{"formula": "cubic perovskite CsCdBr3", "xc": "r2SCAN", "volume of the unit cell (5 atoms) [Å³]": 170.9}
{"formula": "Ca2LaPaSe6", "sg": "R3, No. 146", "xc": "r2SCAN+rVV10", "unit-cell volume (hexagonal axes) [Å³]": 909.0, "number of formula units Z": 3}
{"formula": "Sr2FeNbO6", "sg": "P4/mmm", "xc": "MACE-MPA-0 (machine-learned potential)", "unit-cell volume [Å³]": 132.2, "number of formula units Z": 1, "volume per atom [Å³]": 13.22}
{"formula": "NiAg3Al6", "sg": "P-3m1, No. 164", "xc": "r2SCAN", "cell volume V [Å³]": 330.8, "number of atoms in the cell": 20}
{"formula": "GaB2As3", "sg": "Imm2, No. 44", "xc": "MACE-MPA-0 (machine-learned potential)", "volume of the conventional unit cell (Z = 2) [Å³]": 197.4}
{"formula": "DyCoSi3", "sg": "I4mm, No. 107", "xc": "MACE-MPA-0 (machine-learned potential)", "unit-cell volume [Å³]": 157.5, "number of formula units Z": 2, "volume per atom [Å³]": 15.75}
{"formula": "ScIrGa5", "sg": "P4/mmm, No. 123", "xc": "MS1", "cell volume V (7 atoms) [Å³]": 118.7}
{"formula": "Mn4Co3Pt", "sg": "P4/mmm, No. 123", "xc": "LDA", "cell volume V [Å³]": 92.08, "number of formula units Z": 1}
{"formula": "Na2CdTe", "sg": "Fm-3m", "xc": "r2SCAN+rVV10", "unit cell volume (16 atoms) [Å³]": 434.9}
{"formula": "Sn2VO4", "sg": "P4_2/mbc, No. 135", "xc": "r2SCAN", "unit cell volume [Å³]": 416.1, "number of atoms in the cell": 28}
{"formula": "LaNiSi", "sg": "I4_1md, No. 109", "xc": "r2SCAN+rVV10", "volume of the conventional unit cell (Z = 4) [Å³]": 242.6}
{"formula": "Fe3Si", "sg": "Fm-3m, No. 225", "xc": "PBEsol", "volume of the unit cell (Z = 4) [Å³]": 171.6}
{"formula": "Tm4ZrN5", "sg": "C2/m, No. 12", "xc": "r2SCAN", "conventional cell volume [Å³]": 264.6, "number of atoms in the cell": 20}
{"formula": "Li2SnSe3", "sg": "Imm2, No. 44", "xc": "B3LYP", "unit cell volume (Z = 2) [Å³]": 320.9, "volume per atom [Å³]": 26.75}
{"formula": "ZrAg5", "sg": "P4/mmm, No. 123", "xc": "PET-OMat-S (machine-learned potential)", "unit cell volume [Å³]": 111.4, "number of formula units Z": 1, "volume per atom [Å³]": 18.56}
{"formula": "Nb2TiMoS8", "sg": "Cm, No. 8", "xc": "MACE-MPA-0 (machine-learned potential)", "unit cell volume (24 atoms) [Å³]": 536.2}
{"formula": "K2SrZrTe4", "sg": "P2/m, No. 10", "xc": "r2SCAN+rVV10", "unit-cell volume (8 atoms) [Å³]": 283.8, "volume per atom [Å³]": 35.48}
{"formula": "ordered Mg0.75Hg0.25Se0.5Te0.5", "sg": "R3m, No. 160", "xc": "TM", "unit-cell volume (hexagonal axes, 24 atoms) [Å³]": 714.7}
{"formula": "TiO(OH)", "sg": "Pmn2_1, No. 31", "xc": "r2SCAN+U", "unit cell volume [Å³]": 70.80, "number of formula units Z": 2}
{"formula": "RuCo3Si8", "sg": "C2/m", "xc": "GFN1-xTB (tight binding)", "unit cell volume [Å³]": 345.0, "number of atoms in the cell": 24}
{"formula": "AlFBrI", "sg": "R3m, No. 160", "xc": "r2SCAN+D3(BJ)", "unit cell volume (hexagonal axes, Z = 3) [Å³]": 259.5}
{"formula": "ferroelectric orthorhombic HfO2", "xc": "PET-OMAD-S (machine-learned potential)", "unit cell volume [Å³]": 131.1, "number of atoms in the cell": 12, "volume per atom [Å³]": 10.92}
{"formula": "Fe2CoSn", "sg": "F-43m, No. 216", "xc": "PBEsol", "cell volume [Å³]": 204.3, "number of atoms in the cell": 16}
{"formula": "K2ZnGeO4", "sg": "I-4, No. 82", "xc": "r2SCAN+D3(BJ)", "unit cell volume (16 atoms) [Å³]": 237.9}
{"formula": "Sr3NiBi2O9", "sg": "P-3m1", "xc": "r2SCAN", "cell volume [Å³]": 206.9, "number of formula units Z": 1}
{"formula": "α-quartz GeO2", "sg": "P3_221, No. 154", "xc": "SevenNet-0 (machine-learned potential)", "unit cell volume [Å³]": 128.9, "number of formula units Z": 3, "volume per atom [Å³]": 14.32}
{"formula": "BeSnP2", "sg": "I-42d, No. 122", "xc": "PBEsol", "unit cell volume [Å³]": 312.3, "number of atoms in the cell": 16}
{"formula": "B4AsN3", "sg": "P-43m", "xc": "PBE", "volume of the conventional unit cell [Å³]": 62.59, "number of formula units Z": 1}
{"formula": "Fe2Pt", "sg": "P4/mmm", "xc": "r2SCAN", "conventional cell volume (Z = 4) [Å³]": 160.3, "volume per atom [Å³]": 13.36}
{"formula": "Sr2Ag2CoO2Se2", "sg": "I4/mmm, No. 139", "xc": "SOGGA11", "cell volume (18 atoms) [Å³]": 334.0, "volume per atom [Å³]": 18.55}
{"formula": "KCu2NbS4", "sg": "Ama2, No. 40", "xc": "r2SCAN", "unit-cell volume [Å³]": 754.9, "number of atoms in the cell": 32}
{"formula": "ThSbN", "sg": "I4_1/amd, No. 141", "xc": "r2SCAN", "unit-cell volume [Å³]": 556.6, "number of formula units Z": 8}